Computed values

Within r2SCAN, tetragonal Au4Pd4Ta in I4/mmm, tetragonal is found to have a unit cell volume (Z = 2) of 291.8 Å³.
Within r2SCAN, trigonal Ga6RuY2 in P-3m1, trigonal is found to have a unit cell volume (9 atoms) of 163.6 Å³ and a volume per atom of 18.18 Å³.
SnSi5 in P3m1 was studied in PET-MAD-S 1.6 (machine-learned potential), where its unit cell volume equals 134.2 Å³ and its number of atoms in the cell equals 6.
Within SevenNet-l3i5 (machine-learned potential), NiSnBi in R-3m is found to have a unit cell volume (hexagonal axes, 18 atoms) of 427.8 Å³ and a volume per atom of 23.77 Å³.
Al5N2As2Sb in R3m was studied in r2SCAN, where its unit cell volume (hexagonal axes, Z = 3) equals 552.0 Å³.
Within CHGNet 0.3.0 (machine-learned potential), B2 RuTi is found to have a unit cell volume (2 atoms) of 29.37 Å³.
Co3Al4 in R-3m was studied in PET-OMat-S (machine-learned potential), where its unit cell volume (hexagonal axes) equals 272.8 Å³ and its number of atoms in the cell equals 21.
Within PET-MAD-S 1.6 (machine-learned potential), Al4Sb3As in P-43m is found to have a unit cell volume of 222.5 Å³, a number of atoms in the cell of 8 and a volume per atom of 27.81 Å³.
Zr2S in P-3m1 was studied in N12, where its unit cell volume (3 atoms) equals 58.74 Å³.
rhombohedral Sn3SeS5 in R3, rhombohedral was studied in rVV10, where its unit cell volume (hexagonal axes) equals 652.9 Å³ and its number of formula units Z equals 3.
tetragonal RhRuBaP2 in I-4m2, tetragonal was studied in AM05, where its unit cell volume equals 194.0 Å³ and its number of atoms in the cell equals 10.
Within r2SCAN, trigonal Mo2Si in P-3m1, trigonal is found to have a unit cell volume of 43.69 Å³ and a number of atoms in the cell of 3.
Within r2SCAN, LuOs2Ge2 in I4/mmm is found to have a unit cell volume (Z = 2) of 173.9 Å³.
Within r2SCANh, α-KNO3 in Pnma is found to have a unit cell volume of 310.0 Å³, a number of atoms in the cell of 20 and a volume per atom of 15.50 Å³.
trigonal InAg in P3m1, trigonal was studied in PBEsol, where its unit cell volume equals 161.7 Å³, its number of atoms in the cell equals 8 and its volume per atom equals 20.22 Å³.
Within r2SCAN+rVV10, hexagonal GaV2C in P63/mmc, hexagonal is found to have a unit cell volume of 93.53 Å³ and a number of formula units Z of 2.
NaF in Pm-3m was studied in r2SCAN, where its unit cell volume (2 atoms) equals 21.84 Å³.
Within MACE-MPA-0 (machine-learned potential), rhombohedral Ga2Sc5N7 in R-3m, rhombohedral is found to have a unit cell volume (hexagonal axes, 42 atoms) of 459.5 Å³ and a volume per atom of 10.94 Å³.
AlO(OH) in R3m was studied in HSE06+D3, where its unit cell volume (hexagonal axes, 12 atoms) equals 92.04 Å³.
Within r2SCAN, cubic magnesium silicide is found to have a unit cell volume (12 atoms) of 253.4 Å³ and a volume per atom of 21.11 Å³.
orthorhombic Ga2HgZnBa in Imm2, orthorhombic was studied in r2SCAN, where its unit cell volume (Z = 2) equals 235.9 Å³ and its volume per atom equals 23.59 Å³.
cubic LuBaLiTeO6 in F-43m, cubic was studied in LDA+U, where its unit cell volume equals 464.9 Å³ and its number of formula units Z equals 4.
Within r2SCAN, monoclinic Ra2NpCmO6 in C2/m, monoclinic is found to have a unit cell volume (20 atoms) of 350.8 Å³.
hexagonal MnCs2Ge3O9 in P63/m, hexagonal was studied in PBE+U, where its unit cell volume equals 470.7 Å³ and its number of formula units Z equals 2.